Calculated properties

When NiIr4 (I4/m) is calculated with DFT (r2SCAN), the elastic constant (C11) is 551 GPa, the elastic constant (C12) is 228 GPa, the elastic constant (C13) is 242 GPa, the elastic constant (C33) is 516 GPa, the elastic constant (C44) is 221 GPa and the elastic constant (C66) is 212 GPa.

When C3 Cd1 K1 N3 O3 (Pnma) is calculated with DFT (r2SCAN), the elastic constant (C11) is 38.9 GPa, the elastic constant (C12) is 21.1 GPa, the elastic constant (C13) is 25.2 GPa, the elastic constant (C22) is 42.7 GPa, the elastic constant (C23) is 15.8 GPa and the elastic constant (C33) is 42.9 GPa.

When C<sub>10</sub>H<sub>12</sub>Br<sub>4</sub>N<sub>2</sub>Pb (C2/m) is calculated with r2SCAN+rVV10, the elastic constant (C46) is -3.9 GPa.

When Cd1 H2 O7 P2 (C2/c) is calculated with DFT (r2SCAN), the elastic constant (C46) is 7.4 GPa.